Computed values

r2SCAN+rVV10 gives SnTa<sub>3</sub>Te<sub>6</sub> (P6<sub>3</sub>/mcm) a resistivity–mean free path product along the worst axis of 181 ×10⁻¹⁶ Ω m².
DFT (r2SCAN) gives Ca<sub>2</sub>Pd<sub>2</sub>Cu<sub>4</sub>P<sub>5</sub> (I4/mmm) a resistivity–mean free path product along the worst axis of 23.1 ×10⁻¹⁶ Ω m².
DFT (r2SCAN) gives HfCoSn (P-62m) a resistivity–mean free path product along the worst axis of 257 ×10⁻¹⁶ Ω m².
DFT (r2SCAN) predicts that non-modulated tetragonal Ni<sub>2</sub>FeGa has a resistivity–mean free path product along the worst axis of 8.38 ×10⁻¹⁶ Ω m² and a spin polarization of the current of 87 %.